Calculated properties

orthorhombic Sr2Pd (space group Pnma) / r2SCAN meta-GGA / volume of the unit cell (Z = 4): 392.6 Å³ / volume per atom: 32.72 Å³
monoclinic YCuP2 (space group P2_1/m) / r2SCAN meta-GGA / conventional cell volume: 136.2 Å³ / number of formula units Z: 2
orthorhombic chromous orthosilicate (Cr2SiO4) (space group Fddd) / BEEF-vdW / cell volume (56 atoms): 640.1 Å³
cubic SrLa6Te8 (space group Fm-3m) / r2SCAN+rVV10 / unit cell volume: 2152 Å³ / number of atoms in the cell: 60
tetragonal Sr2SnTiO6 (space group I4/m) / r2SCAN meta-GGA / cell volume V (Z = 2): 252.7 Å³ / volume per atom: 12.63 Å³
PbGe5 (space group Imm2) / WC / unit cell volume: 306.6 Å³ / number of formula units Z: 2
monoclinic bismuth diselenide (BiSe2) (space group C2/m) / rev-vdW-DF2 / unit cell volume (Z = 8): 665.6 Å³ / volume per atom: 27.73 Å³
CaB2C6 (space group P6/mmm) / r2SCAN meta-GGA / conventional cell volume: 103.2 Å³ / number of formula units Z: 1 / volume per atom: 11.47 Å³
cubic GeZrO3 (space group Pm-3m) / MACE-MPA-0 (machine-learned potential) / volume of the conventional unit cell: 71.75 Å³ / number of atoms in the cell: 5 / volume per atom: 14.35 Å³
rhombohedral LiBiTe2 (space group R-3m) / r2SCAN meta-GGA / cell volume (hexagonal axes, 12 atoms): 357.6 Å³
orthorhombic Sb2V2O7 (space group Imma) / PBE+U / unit-cell volume: 541.2 Å³ / number of formula units Z: 4
monoclinic Ga23Si2As12P11 (space group Cm) / HSE06 hybrid DFT / unit cell volume: 2076 Å³ / number of atoms in the cell: 96 / volume per atom: 21.63 Å³
BaCaPdAg (space group C2) / r2SCAN meta-GGA / conventional cell volume: 232.9 Å³ / number of formula units Z: 2
rhombohedral RbNi(SO3)2 (space group R-3) / r2SCAN+U / conventional cell volume (hexagonal axes): 449.4 Å³ / number of atoms in the cell: 30
monoclinic HfTeS2 (space group P2_1/m) / PBE+D3(BJ) / volume of the unit cell: 175.6 Å³ / number of formula units Z: 2
trigonal V3Ni3Sb2Te (space group P3m1) / r2SCAN meta-GGA / volume of the unit cell (Z = 1): 154.2 Å³ / volume per atom: 17.13 Å³